Simulation summary

DFT-PBE run on ThTe in Pm-3m finished: magnetic moment = 0.00 μB/formula unit
r2SCANh run on zinc-blende aluminum monophosphide finished: net magnetic moment = 0.00 μB per formula unit